Calculated properties

Within PBEsol, HfAuIn (F-43m) (remark: doubtful) is found to have a mean high-frequency relative permittivity of 21.57 and an orientationally averaged refractive index in the long-wavelength limit of 4.645.
The point defect Sb_Se in GaCdSbSe (R3m, rhombohedral) (in the growth limit that most favours this defect) was studied in r2SCAN+rVV10 with HSE06 band edges, where its defect formation enthalpy with the Fermi energy at midgap equals 0.40 eV.
ZnInGaSeS3 (P1) was studied in HSE06, where its ion-clamped dielectric constant equals 5.47, its refractive index equals 2.34, its birefringence equals 0.029, its normal-incidence reflectance below the band gap equals 0.161 and its clamped-ion polarisability equals 23.6 Å³ per formula unit.
Within r2SCAN, K2VS2F (P2/m) is found to have a formation energy from the elements of -1.8 eV atom⁻¹.
Within MS-PBEl, MnNi₃Sc₂Ge₄ (P-4m2, tetragonal) is found to have a calculated energy gap of 0.0 eV.
AuAgScCa (P4mm, tetragonal) was studied in r2SCAN, where its incompressibility equals 66 GPa.
Bi₂AlRb₂Cs (Ibam, orthorhombic) was studied in r2SCAN+rVV10, where its zz component of the Cs electric-field-gradient tensor in its principal axis system equals -14.7 ×10²¹ V/m², its quadrupole asymmetry parameter for cesium equals 0.07, its unsigned quadrupole coupling constant (QCC) of Cs equals 1.22 MHz, its maximum cesium nuclear quadrupole resonance (NQR) frequency equals 0.262 MHz, its zz component of the Rb electric-field-gradient tensor in its principal axis system equals -5.37 ×10²¹ V/m² and its quadrupole asymmetry parameter for rubidium equals 0.60.
Within r2SCAN, Cr₄GaZnS₈ (F-43m, cubic) is found to have a relative change in magnetic moment per unit volumetric strain, (dM/M)/(dV/V) of 0.92 and a bulk modulus (K) of 83.0 GPa.
In₄Sr₉N (I4/m, tetragonal) was studied in r2SCAN, where its crystallographic density Dx equals 4.12 g cm⁻³.
Within r2SCAN, ordered W₀.₇₅Mo₀.₂₅ (Pm-3n, cubic) is found to have an incompressibility of 304 GPa.
La4Cu2ZnMoO12 (C2/m) was studied in r2SCAN shifted to the HSE06 gap, where its photon energy at which the direct absorption coefficient reaches 1 μm⁻¹ equals 3.42 eV, its calculated optical absorption onset relative to Eg equals 0.02 eV, its photon energy at which the direct absorption coefficient reaches 10 μm⁻¹ equals 3.49 eV, its absorption coefficient at 589 nm from direct transitions equals 0.00 per μm and its ideal PCE at 0.5 μm absorber thickness (direct transitions only) equals 1.5 %.
The point defect Al_Ti in RbTiO(PO₄) (rubidium titanyl phosphate) (Pna2₁, orthorhombic) (4a (0.25, 0.76, 0.82)) was studied in r2SCAN with HSE06 band edges, where its trap level Et − Ev (0/1+) equals 0.96 eV, its donor ionization energy (0/1+) equals 3.83 eV, its acceptor ionization energy (1−/0) equals 1.34 eV and its trap depth Ec − Et (1−/0) equals 3.45 eV.
Zn₂Cu₈Ti (C2/m, monoclinic) was studied in r2SCAN, where its unsigned quadrupole coupling constant (QCC) of Zn equals 2.74 MHz and its maximum zinc nuclear quadrupole resonance (NQR) frequency equals 0.731 MHz.
Within r2SCAN, Al₂Pd₂La (I4/mmm, tetragonal) is found to have a width of the energy range where the principal components of Re ε differ in sign of 0.00 eV and an average interband contribution to Im(ε) in the 800–2500 nm range of 33.
Ta2Nb2CN3 (Cm) was studied in LAK, where its density of states within about 0.2 eV of the Fermi energy equals 0.318 states/eV per atom.
Zn₄Pt₃MgSr₂ (P-4m2, tetragonal) was studied in r2SCAN, where its density of states at the Fermi energy equals 0.42 per eV per atom.